Simulation summary

Calculations on orthorhombic YPdSi (space group No. 44) with r²SCAN yield a plasma energy of 3.08 eV, a root mean square (RMS) electron velocity on the Fermi surface of 4.51 ×10⁵ m/s, a ρ0 × λ of 25.8 ×10⁻¹⁶ Ω m², a lowest plasma frequency ωp of 2.04 eV, a plasma frequency along the direction where it is highest of 4.18 eV and a ρλ product along the best axis of 13.1 ×10⁻¹⁶ Ω m².
With r²SCAN, we obtain for tetragonal IrPt2Zn5 (space group No. 139) a plasma energy of 6.54 eV, a root mean square (RMS) electron velocity on the Fermi surface of 8.77 ×10⁵ m/s, a ρ0 × λ of 10.4 ×10⁻¹⁶ Ω m², a lowest plasma frequency ωp of 4.84 eV, a plasma frequency along the direction where it is highest of 7.25 eV and a ρλ product along the best axis of 8.27 ×10⁻¹⁶ Ω m².
Calculations on hexagonal Zr2MnAl3 (space group No. 194) with r²SCAN yield a plasma energy of 1.60 eV, a root mean square (RMS) electron velocity on the Fermi surface of 1.97 ×10⁵ m/s, a ρ0 × λ of 40.6 ×10⁻¹⁶ Ω m², a lowest plasma frequency ωp of 1.40 eV, a plasma frequency along the direction where it is highest of 1.93 eV and a ρλ product along the best axis of 29.9 ×10⁻¹⁶ Ω m².
With r²SCAN, we obtain for NiHf3S6 (space group R-3) a plasma energy of 1.42 eV, a root mean square (RMS) electron velocity on the Fermi surface of 2.34 ×10⁵ m/s, a ρ0 × λ of 60.6 ×10⁻¹⁶ Ω m², a lowest plasma frequency ωp of 1.39 eV, a plasma frequency along the direction where it is highest of 1.44 eV and a ρλ product along the best axis of 60.4 ×10⁻¹⁶ Ω m².
Calculations on hexagonal Zr3C2Sb (space group No. 194) with r²SCAN yield a plasma energy of 4.69 eV, a root mean square (RMS) electron velocity on the Fermi surface of 6.30 ×10⁵ m/s, a ρ0 × λ of 14.6 ×10⁻¹⁶ Ω m², a lowest plasma frequency ωp of 2.95 eV, a plasma frequency along the direction where it is highest of 5.35 eV and a ρλ product along the best axis of 11.5 ×10⁻¹⁶ Ω m².
Calculations on Ta4CN3 (space group Pm-3m) with r²SCAN yield a plasma energy of 9.66 eV, a root mean square (RMS) electron velocity on the Fermi surface of 9.87 ×10⁵ m/s and a ρ0 × λ of 5.41 ×10⁻¹⁶ Ω m².
Calculations on tetragonal La2Ni3AuAs4 (space group No. 115) with r²SCAN yield a plasma energy of 3.24 eV, a root mean square (RMS) electron velocity on the Fermi surface of 4.17 ×10⁵ m/s, a ρ0 × λ of 21.3 ×10⁻¹⁶ Ω m², a lowest plasma frequency ωp of 2.75 eV, a plasma frequency along the direction where it is highest of 3.46 eV and a ρλ product along the best axis of 18.5 ×10⁻¹⁶ Ω m².
Calculations on hexagonal SrPd6Si4 (space group No. 187) with r²SCAN yield a plasma energy of 3.63 eV, a root mean square (RMS) electron velocity on the Fermi surface of 4.86 ×10⁵ m/s, a ρ0 × λ of 19.5 ×10⁻¹⁶ Ω m², a lowest plasma frequency ωp of 2.97 eV, a plasma frequency along the direction where it is highest of 4.67 eV and a ρλ product along the best axis of 12.3 ×10⁻¹⁶ Ω m².
Calculations on tetragonal FeCuAl2 (space group No. 123) with r²SCAN yield a plasma energy of 4.22 eV, a root mean square (RMS) electron velocity on the Fermi surface of 4.50 ×10⁵ m/s, a ρ0 × λ of 13.3 ×10⁻¹⁶ Ω m², a lowest plasma frequency ωp of 4.08 eV, a plasma frequency along the direction where it is highest of 4.47 eV and a ρλ product along the best axis of 12.5 ×10⁻¹⁶ Ω m².
With r²SCAN, we obtain for cubic MgTiRhIr (space group No. 216) a plasma energy of 1.70 eV, a root mean square (RMS) electron velocity on the Fermi surface of 4.83 ×10⁵ m/s and a ρ0 × λ of 86.7 ×10⁻¹⁶ Ω m².
Calculations on rhombohedral V2Mn3Ge2 (space group No. 160) with r²SCAN yield a plasma energy of 3.04 eV, a root mean square (RMS) electron velocity on the Fermi surface of 2.98 ×10⁵ m/s, a ρ0 × λ of 17.0 ×10⁻¹⁶ Ω m² and a transport spin polarisation of 16 %.
With r²SCAN, we obtain for tetragonal Ti8PdZn3 (space group No. 123) a plasma energy of 3.32 eV, a root mean square (RMS) electron velocity on the Fermi surface of 2.88 ×10⁵ m/s, a ρ0 × λ of 14.1 ×10⁻¹⁶ Ω m², a lowest plasma frequency ωp of 2.14 eV, a plasma frequency along the direction where it is highest of 3.77 eV and a ρλ product along the best axis of 11.0 ×10⁻¹⁶ Ω m².
Calculations on tetragonal ordered YPd2Ga1.5Al0.5 (space group No. 115) with r²SCAN yield a plasma energy of 4.53 eV, a root mean square (RMS) electron velocity on the Fermi surface of 5.01 ×10⁵ m/s, a ρ0 × λ of 12.8 ×10⁻¹⁶ Ω m², a lowest plasma frequency ωp of 3.12 eV, a plasma frequency along the direction where it is highest of 5.09 eV and a ρλ product along the best axis of 9.93 ×10⁻¹⁶ Ω m².
With r²SCAN, we obtain for Ti3VAl2C2 (space group P3m1) a plasma energy of 3.14 eV, a root mean square (RMS) electron velocity on the Fermi surface of 3.31 ×10⁵ m/s, a ρ0 × λ of 19.9 ×10⁻¹⁶ Ω m², a lowest plasma frequency ωp of 2.05 eV, a plasma frequency along the direction where it is highest of 3.56 eV and a ρλ product along the best axis of 16.4 ×10⁻¹⁶ Ω m².
Calculations on monoclinic ordered PdIn0.5Ga0.5 (space group No. 4) with r²SCAN yield a plasma energy of 4.85 eV, a root mean square (RMS) electron velocity on the Fermi surface of 7.18 ×10⁵ m/s, a ρ0 × λ of 15.6 ×10⁻¹⁶ Ω m², a lowest plasma frequency ωp of 4.71 eV, a plasma frequency along the direction where it is highest of 5.02 eV and a ρλ product along the best axis of 14.6 ×10⁻¹⁶ Ω m².
With r²SCAN, we obtain for orthorhombic Sc2PdZn5 (space group No. 63) a plasma energy of 4.19 eV, a root mean square (RMS) electron velocity on the Fermi surface of 5.27 ×10⁵ m/s, a ρ0 × λ of 15.6 ×10⁻¹⁶ Ω m², a lowest plasma frequency ωp of 3.32 eV, a plasma frequency along the direction where it is highest of 5.27 eV and a ρλ product along the best axis of 10.4 ×10⁻¹⁶ Ω m².